We ran vdW-DF3-opt2 on the tantalum niobium telluride TaNb3Te8 (space group P-6m2) and found that its volume of the unit cell is 314.3 Å³ and its number of formula units Z is 1.
We ran r²SCAN+rVV10 on the barium mercury selenide BaHgSe2 (space group Pnma) and found that its cell volume is 499.0 Å³ and its number of formula units Z is 4.
When Pb2Se2TeZn (space group I4/mmm) is calculated with GGA-PBEsol, the volume of the unit cell (12 atoms) is 318.0 Å³.
When the thallium indium chloride TlInCl2 (space group P4mm) is calculated with r²SCAN+rVV10, the volume of the unit cell is 111.1 Å³ and the number of atoms in the cell is 4.
When the sodium manganese fluoride NaMnF4 (space group P2_1/c) is calculated with r²SCAN, the unit-cell volume (12 atoms) is 153.5 Å³.
We ran PBEsol0 on CsNa2Cl3 (space group P-3m1) and found that its volume of the conventional unit cell (Z = 1) is 162.2 Å³ and its volume per atom is 27.04 Å³.
When AlCl7S (space group Pc) is calculated with r²SCAN+rVV10, the unit cell volume is 487.3 Å³ and the number of atoms in the cell is 18.
We ran PET-OMat-S (machine-learned potential) on Mg5PdIn (space group P4/mmm) and found that its volume of the unit cell is 151.8 Å³ and its number of formula units Z is 1.
We ran HSE on HgNb2O6 (space group Pbcn) and found that its unit cell volume is 451.1 Å³ and its number of formula units Z is 4.
When Ba3ZnCdSb4 (space group Cm) is calculated with r²SCAN+D4+SOC, the unit cell volume (18 atoms) is 615.0 Å³.
We ran GGA-PBEsol on AgCuGeS3 (space group P1) and found that its volume of the unit cell is 118.0 Å³ and its number of formula units Z is 1.
When the calcium indium arsenide CaIn2As2 (space group R-3m) is calculated with LDA, the unit cell volume (hexagonal axes) is 380.6 Å³ and the number of formula units Z is 3.
When corundum-type In2O3 (space group R-3c) is calculated with PET-OMat-S (machine-learned potential), the unit cell volume (hexagonal axes) is 398.5 Å³ and the number of atoms in the cell is 30.
When the magnesium tin oxide MgSnO2 (space group P3m1) is calculated with GGA-PBE, the volume of the conventional unit cell is 270.8 Å³ and the number of formula units Z is 4.
When Na2Te (space group P63/mmc) is calculated with r²SCAN+rVV10, the unit cell volume (Z = 2) is 161.5 Å³.
We ran r²SCAN+rVV10+SOC on CuAu-I ordered InGaAs2 (space group P-4m2) and found that its unit-cell volume is 100.8 Å³ and its number of atoms in the cell is 4.
We ran r²SCAN on zinc-blende BePo (space group F-43m) and found that its cell volume (Z = 4) is 202.3 Å³.
When the lithium barium arsenide LiBaAs (space group P-6m2) is calculated with SCAN, the unit cell volume (Z = 1) is 81.92 Å³.
We ran r²SCAN on Ga7B3 (space group P21/m) and found that its cell volume (80 atoms) is 1311 Å³.
When Ge5Si3Sn2 (space group I-4m2) is calculated with GGA-PBEsol, the conventional cell volume is 478.0 Å³ and the number of formula units Z is 2.
We ran r²SCAN+D3(BJ)-ATM on CaGePd2Si (space group I4mm) and found that its unit-cell volume is 177.7 Å³, its number of atoms in the cell is 10 and its volume per atom is 17.77 Å³.
We ran GGA-PBEsol on the indium nitride InN (space group F-43m) and found that its cell volume V is 124.0 Å³, its number of formula units Z is 4 and its volume per atom is 15.50 Å³.
When the magnesium cadmium zinc selenide MgCdZnSe3 (space group P1) is calculated with GGA-PBEsol, the unit cell volume (Z = 2) is 305.0 Å³ and the volume per atom is 25.42 Å³.
We ran r²SCAN+D3(BJ) on the indium antimonide InSb and found that its volume of the conventional unit cell is 277.3 Å³ and its number of formula units Z is 4.